{"compound": "monoclinic strontium platinum germanide Sr2PtGe2", "space_group": "C2/m", "method": "r2SCAN", "unscreened Drude plasma energy [eV]": 3.18, "minimum unscreened ħω_p over polarizations [eV]": 1.86, "position of the lowest plasmon resonance [eV]": 12.57, "solar energy absorption of an opaque layer [%]": 53, "VLT (10 nm film) [%]": 36, "hyperbolic spectral bandwidth Δ(ħω) [eV]": 0.00}
{"compound": "Mn3ZnC", "space_group": "Pm-3m", "system": "P substituting for C, 25% P", "method": "v2-sregTM", "electronic density of states near the Fermi level (within about 0.4 eV) [states/eV per atom]": 0.759, "spin polarization P close to the Fermi level [%]": -38.46, "M_tot per cell [μ_B]": 27.09, "highest spin moment of any atom [μ_B]": 2.444}
{"compound": "Ca3Pd4P4", "space_group": "Immm", "method": "r2SCAN", "average interband dielectric loss factor ε″ over the 800–2500 nm band": 20}
{"compound": "CsHg(SO4)2", "space_group": "P-3", "method": "HSE06", "computed single-spin-channel band gap [eV]": 5.23}